Calculated properties

formula	symmetry	case	functional	calculated VBM–CBM gap [eV]
Ba2ZrPbO6	Fm-3m	-1% uniaxial strain along [111]	PBEsol0	4.58